Simulation summary

Crystal & Space group & Functional & Result \\
\hline
TiNbPt$_2$ & P4/mmm & r²SCAN & average spin moment per Ti atom including induced moments 0.71 μ_B \\
CaFe$_2$Si$_3$ & Cmcm & r²SCAN & average spin moment per Fe atom including induced moments 1.31 μ_B \\
Na6FeF8 & Immm & r²SCAN+U & average spin moment per Fe atom including induced moments 4 μ_B \\
PbAc2NiO6 & C2/m & r²SCAN+U & average spin moment per Ni atom including induced moments 2 μ_B \\
Mg$_4$VO$_5$ & I4/m & r²SCAN & average spin moment per V atom including induced moments 2.96 μ_B \\
Y$_3$OsO$_7$ & C222$_1$ & r²SCAN & average spin moment per Os atom including induced moments 2.85 μ_B \\
Na$_3$Tl$_3$VCl$_8$ & R$\bar{3}$m & r²SCAN+U+rVV10 & average spin moment per V atom including induced moments 3 μ_B \\
PrFeO3 & Pnma & r²SCAN & average spin moment per Fe atom including induced moments 4.71 μ_B \\
hexagonal BaCoO$_3$ & - & r²SCAN+U & average spin moment per Co atom including induced moments 1 μ_B \\
BaSrFeO$_4$ & Cmcm & r²SCAN & average spin moment per Fe atom including induced moments 3.85 μ_B \\
RbCaFe$_2$Cl$_8$ & C2/m & r²SCAN & average spin moment per Fe atom including induced moments 4.49 μ_B \\
CoCuSb & P4/nmm & r²SCAN & average spin moment per Co atom including induced moments 1.39 μ_B \\
AgSO$_4$ & Pnma & r²SCAN & average spin moment per Ag atom including induced moments 0.80 μ_B \\
RbCrP$_2$O$_7$ & P2$_1$/c & r²SCAN+U & average spin moment per Cr atom including induced moments 3 μ_B \\
Y$_2$CoRu & Fm$\bar{3}$m & r²SCAN & average spin moment per Co atom including induced moments 1 μ_B \\
pyrochlore Gd$_2$Ir$_2$O$_7$ & - & r²SCAN & average spin moment per Gd atom including induced moments 7.97 μ_B \\